CsCl-type RuGa, at the lattice parameters of RuAl | DFT (PBEsol) | bulk modulus 245 GPa